At the rev-vdW-DF2 level, monoclinic TaSn2Pt2S10 (C2/m, no. 12) shows a unit cell volume of 622.0 Å³ and a number of formula units Z of 2. At the DFT-PBEsol level, In7As4Sb3 (R3) shows a unit cell volume (hexagonal axes, Z = 3) of 1294 Å³. At the DFT-r2SCAN level, monoclinic scandium sesquiselenide (C2/m, no. 12) shows a unit-cell volume of 486.8 Å³, a number of formula units Z of 4 and a volume per atom of 24.34 Å³. According to DFT (LDA), LiAl7 (P-6m2) has a volume of the unit cell (Z = 1) of 126.7 Å³ and a volume per atom of 15.83 Å³. At the DFT-r2SCAN level, tetragonal TlAuHfO5 (P4212, no. 90) shows a unit-cell volume of 381.4 Å³, a number of atoms in the cell of 32 and a volume per atom of 11.92 Å³. At the r2SCAN+U level, triclinic CoNbF6 (P-1, no. 2) shows a unit cell volume of 110.7 Å³, a number of formula units Z of 1 and a volume per atom of 13.84 Å³. According to DFT-r2SCAN, orthorhombic LaRh3GeB (Cmcm, no. 63) has a volume of the conventional unit cell (Z = 4) of 409.4 Å³. At the DFT-PBEsol level, orthorhombic SnSiO4 (Cmmm, no. 65) shows a unit cell volume of 119.4 Å³ and a number of atoms in the cell of 12. At the DFT-r2SCAN level, monoclinic La3V4O12 (P21/m, no. 11) shows a conventional cell volume of 453.3 Å³ and a number of atoms in the cell of 38. According to rev-vdW-DF2, orthorhombic TaMo2ReS8 (Pmm2, no. 25) has a unit cell volume (12 atoms) of 216.7 Å³. According to vdW-DF3-opt2, La2AsCl2 (R-3m) has a unit cell volume (hexagonal axes, 15 atoms) of 438.9 Å³. According to DFT-PBEsol, monoclinic K3Ag2AuF6 (C2/m, no. 12) has a cell volume V (Z = 2) of 508.1 Å³. At the DFT-HSE06 level, orthorhombic Zr4CoCu (Cmmm, no. 65) shows a cell volume V (Z = 2) of 224.0 Å³. At the PET-MAD-S 1.6 (machine-learned potential) level, HfV3 (Fm-3m) shows a volume of the unit cell (16 atoms) of 246.0 Å³. According to DFT-r2SCAN, cubic Zr3Bi (Pm-3n, no. 223) has a volume of the unit cell of 184.2 Å³, a number of formula units Z of 2 and a volume per atom of 23.02 Å³. According to DFT-r2SCAN, V2Rh3Zn (P4/mmm) has a cell volume (Z = 1) of 81.06 Å³.